DFT results

At the DFT (r2SCAN) level, LaPt2P2 (I4/mmm, no. 139) shows an imaginary dielectric function ε2 (interband only) at 3 eV of 13 and an imaginary dielectric function ε2 (interband only) at 5 eV of 9.4.
According to DFT (r2SCAN), Nb3MnGa2C2 (P3m1, no. 156) has an imaginary dielectric function ε2 (interband only) at 0.5 eV of 39, an imaginary dielectric function ε2 (interband only) at 0.75 eV of 44, an imaginary dielectric function ε2 (interband only) at 1 eV of 30, an imaginary dielectric function ε2 (interband only) at 1.25 eV of 28, an imaginary dielectric function ε2 (interband only) at 1.5 eV of 23 and an imaginary dielectric function ε2 (interband only) at 2 eV of 20.
At the DFT (r2SCAN) level, Ca3Y2Mg4 (P-3m1, no. 164) shows an imaginary dielectric function ε2 (interband only) at 3 eV of 6.6 and an imaginary dielectric function ε2 (interband only) at 5 eV of 3.1.
According to DFT (r2SCAN), Zr4P3S (R-3m, no. 166) has an imaginary dielectric function ε2 (interband only) at 0.5 eV of 44, an imaginary dielectric function ε2 (interband only) at 0.75 eV of 26, an imaginary dielectric function ε2 (interband only) at 1 eV of 22, an imaginary dielectric function ε2 (interband only) at 1.25 eV of 25, an imaginary dielectric function ε2 (interband only) at 1.5 eV of 26 and an imaginary dielectric function ε2 (interband only) at 2 eV of 10.
At the DFT (r2SCAN) level, Mg2Ir5InB2 (P4/mbm, no. 127) shows an imaginary dielectric function ε2 (interband only) at 3 eV of 11 and an imaginary dielectric function ε2 (interband only) at 5 eV of 9.0.
At the DFT (r2SCAN) level, ZrTi2Ru (Immm, no. 71) shows an imaginary dielectric function ε2 (interband only) at 0.5 eV of 50, an imaginary dielectric function ε2 (interband only) at 0.75 eV of 36, an imaginary dielectric function ε2 (interband only) at 1 eV of 32, an imaginary dielectric function ε2 (interband only) at 1.25 eV of 35, an imaginary dielectric function ε2 (interband only) at 1.5 eV of 33 and an imaginary dielectric function ε2 (interband only) at 2 eV of 28.
According to r2SCAN+rVV10, Ca2GaSbP (P21/m, no. 11) has an imaginary dielectric function ε2 (interband only) at 3 eV of 9.9 and an imaginary dielectric function ε2 (interband only) at 5 eV of 8.9.
According to DFT (r2SCAN), SmMn2Si2 (I4/mmm, no. 139) has an imaginary dielectric function ε2 (interband only) at 0.5 eV of 20, an imaginary dielectric function ε2 (interband only) at 0.75 eV of 23, an imaginary dielectric function ε2 (interband only) at 1 eV of 19, an imaginary dielectric function ε2 (interband only) at 1.25 eV of 20, an imaginary dielectric function ε2 (interband only) at 1.5 eV of 18 and an imaginary dielectric function ε2 (interband only) at 2 eV of 17.
According to DFT (r2SCAN), BaLa2Ag (P4mm, no. 99) has an imaginary dielectric function ε2 (interband only) at 0.5 eV of 61, an imaginary dielectric function ε2 (interband only) at 0.75 eV of 42, an imaginary dielectric function ε2 (interband only) at 1 eV of 37, an imaginary dielectric function ε2 (interband only) at 1.25 eV of 31, an imaginary dielectric function ε2 (interband only) at 1.5 eV of 23 and an imaginary dielectric function ε2 (interband only) at 2 eV of 14.
According to DFT (r2SCAN), SrCo2In9 (P6/mmm, no. 191) has an imaginary dielectric function ε2 (interband only) at 3 eV of 19 and an imaginary dielectric function ε2 (interband only) at 5 eV of 4.6.
According to DFT (r2SCAN), HfCoRhSn (F-43m, no. 216) has an imaginary dielectric function ε2 (interband only) at 3 eV of 13 and an imaginary dielectric function ε2 (interband only) at 5 eV of 15.
According to DFT (r2SCAN), Pd8As2Te (C2/m, no. 12) has an imaginary dielectric function ε2 (interband only) at 3 eV of 12 and an imaginary dielectric function ε2 (interband only) at 5 eV of 6.2.